Computed values

tetragonal CuRh₄Ti₅ (P4/mmm, No. 123) was studied in r2SCAN, where its mean Bader charge (Ti) equals 1.41 e, its mean Bader charge (Rh) equals -1.48 e and its mean Bader charge (Cu) equals -1.16 e.

orthorhombic MnNiZn (Cmcm, No. 63) was studied in r2SCAN, quasi-harmonic to first order, where its mean linear thermal expansion at 300 K by r2SCAN equals 14.8 10⁻⁶/K, its mean linear thermal expansion from 300 to 1000 K by r2SCAN equals 15.5 10⁻⁶/K, its mean Grüneisen parameter at 300 K by r2SCAN equals 1.85 and its thermal pressure coefficient at 300 K by r2SCAN equals 5.78 MPa/K.

KNdGeS4 (P21) was studied in r2SCAN+rVV10 and r2SCAN (remark: signs depend on the cell's orientation), where its piezoelectric stress coefficient (e34) equals -0.06 C/m² and its piezoelectric stress coefficient (e36) equals 0.04 C/m².

tetragonal AlGaAs₂(112) [zincblende (110)] with an orthorhombic AlGaN₂(100) [wurtzite (11-20)] overlayer was studied in r2SCAN+rVV10, where its work of separation equals 1.26 J/m², its shortest distance across equals 1.90 Å and its interface dipole equals -0.126 eV.

monoclinic F₇Rb₃Rh (Cm, No. 8) was studied in r2SCAN, where its energy of formation equals -2.5 eV per atom.

cubic magnesium stannide (110) with a cubic cesium auride (110) overlayer, coincidence cell 2 was studied in r2SCAN+rVV10 with HSE06 band edges, where its valence offset (film less substrate) equals -1.51 eV and its conduction offset (film less substrate) equals -0.480 eV.

monoclinic GeSi₆Sn (Pm, No. 6) ([100], [001] shear strain component = +1.5%) was studied in PBEsol (remark: without LO-TO splitting), where its top optical phonon equals 491 cm⁻¹.

P63/mmc Ti2AlC(0001) on Pmn21 Ag3PSe4(010) was studied in r2SCAN+rVV10 with HSE06 band edges (remark: this method failed a lab check: a barrier's change between two metals on one substrate), where its electron barrier equals 0.241 eV and its hole barrier equals 1.09 eV.

monoclinic MoO₆Sr₂Zr (P2₁/c, No. 14) was studied in r2SCAN+U, where its log moment slope with log volume equals 0.22 and its hydrostatic bulk modulus equals 167 GPa.

orthorhombic Ba₅In₄S₇Te₄ (Imm2, No. 44) was studied in r2SCAN with spin–orbit coupling, where its undoped Seebeck coefficient (a, 900 K) equals -830 μV/K.

A sheet of ZrSiTe was studied in LAK (remark: doubtful), where its work function equals 4.8 eV.

Within r2SCAN, a complex of a H interstitial and an Y vacancy in C-type yttrium(III) oxide (remark: the host may rearrange around v_Y–H_i(+2); the host may rearrange around v_Y(+1)) is found to have a binding energy (positive if they attract) (v_Y(+1) + H_i(+1) → v_Y–H_i(+2)) of 0.89 eV.

tetragonal BiCd₂PRb₂ (P4mm, No. 99) was studied in MVS, where its calculated smallest direct gap equals 0.886 eV.

Sr3MoO6 (C2/m) was studied in CHGNet 0.3.0 (machine-learned potential), where its volume equals 15 Å³ per atom.

Within r2SCAN, monoclinic Cu₂P₃Y₂ (C2/m, No. 12) (remark: metallic, and in good metals electrons carry most of the heat) is found to have a bulk over shear modulus of 1.68, a longitudinal sound speed of 5.94 km/s, a transverse sound speed of 3.43 km/s, a mean sound speed of 3.80 km/s, a Debye temperature of 433 K and a minimum lattice thermal conductivity of 1.0 W/(m K).

Within r2SCAN, trigonal O₆SbTiY (P312, No. 149) is found to have an energy above hull of 20 meV/atom, a cohesive energy of 6.00 eV/atom, a density of 5.23 g/cm³ and a formation energy with spin-orbit coupling of -2.837 eV/atom.

Within r2SCAN+rVV10, trigonal Nb₃Se₆Tl₅ (P31m, No. 157) is found to have a net moment of 0.0 μB per atom.

monoclinic PtSSe₃Zr (Pm, No. 6) was studied in OFR2, where its calculated smallest direct gap equals 0.598 eV.

tetragonal Ga₁₂La₂Pd (P4/nbm, No. 125) was studied in r2SCAN, where its states at the Fermi level equals 0.27 per eV per atom.

orthorhombic GeIr₂Zr (Cmcm, No. 63) was studied in r2SCAN, where its electrons per atom (filled shells, Ir 5d) equals 8.0, its band centre from the Fermi level (filled shells, Ir 5d) equals -2.94 eV, its electrons per atom (filled shells, Zr 4d) equals 3.0, its band centre from the Fermi level (filled shells, Zr 4d) equals -2.73 eV, its electrons per atom (filled shells, Ge 4s) equals 1.4 and its band centre from the Fermi level (filled shells, Ge 4s) equals -9.98 eV.

tetragonal Hf₃Rh₂Ti (P4mm, No. 99) was studied in HSE06, where its elastic constant C33 equals 212.8 GPa, its elastic constant C44 equals 84.54 GPa, its Poisson's ratio (Hill average) equals 0.303, its longitudinal speed of sound in a polycrystal equals 4.571 km/s, its transverse speed of sound in a polycrystal equals 2.429 km/s and its elastic Debye temperature equals 309.6 K.

Within PBEsol, tetragonal Ag₂BaP₂ (I4/mmm, No. 139) is found to have a volume of 20 Å³ per atom.

tetragonal InO₈P₂Sc (I4̄m2, No. 119) (at T = 600 K) was studied in r2SCAN, where its lattice thermal conductivity (a) equals 4.5 W/(m K), its lattice thermal conductivity (b) equals 4.5 W/(m K) and its lattice thermal conductivity (c) equals 5.8 W/(m K).

Within r2SCAN, In5Al (P4/mmm) is found to have a mean Bader charge (In) of -0.04 e and a mean Bader charge (Al) of 0.19 e.

Within r2SCAN+rVV10, trigonal Br₆LiNaPu (P3̄1c, No. 163) is found to have an energy of formation of -1.7 eV per atom.

Within PBEsol, a neutral Sc-on-Ti antisite in Ba3ScTi2O9 (P-3m1) (30-atom cell) (remark: doubtful) is found to have a spin polarisation near the Fermi level of -27.46 % and a net spin moment of the cell of 2.478 μB.

monoclinic KPb₂Cl₅ (potassium lead chloride) (P2₁/c, No. 14) was studied in r2SCAN+D3 (remark: it relaxed far from the starting structure; without LO-TO splitting), where its top optical phonon equals 220 cm⁻¹.

A complex of a La vacancy and F on the O site in hexagonal lanthanum(III) oxide was studied in HSE06 (remark: F_O–v_La can rearrange into a lower defect), where its transition level above valence band (-2/-3) equals 5.23 eV, its transition level below conduction band (-2/-3) equals 0.08 eV, its transition level above valence band (-3/-4) equals 5.25 eV and its transition level below conduction band (-3/-4) equals 0.06 eV.

Within r2SCAN, tetragonal Au₄CuPd₅ (P4/mmm, No. 123) is found to have an interband ε2 (0.5 eV) of 34, an interband ε2 (0.75 eV) of 31, an interband ε2 (1 eV) of 27, an interband ε2 (1.25 eV) of 24, an interband ε2 (1.5 eV) of 21 and an interband ε2 (2 eV) of 16.

rhombohedral InSe₂Ti (R3̄m, No. 166) was studied in r2SCAN, where its interband ε2 (0.5 eV) equals 29, its interband ε2 (0.75 eV) equals 40, its interband ε2 (1 eV) equals 18, its interband ε2 (1.25 eV) equals 14, its interband ε2 (1.5 eV) equals 13 and its interband ε2 (2 eV) equals 8.4.

Within r2SCAN+D3(BJ), a neutral Hf vacancy in cubic Hf₆In₂N (Fm3̄m, No. 225) (cell size N_atoms = 36) is found to have a density of states within about 0.4 eV of the Fermi level of 0.744 states/eV per atom.

orthorhombic SiS (silicon(II) sulfide) (Pmna, No. 53) was studied in r2SCAN+rVV10, where its shear modulus equals 24 GPa and its Young's modulus equals 57 GPa.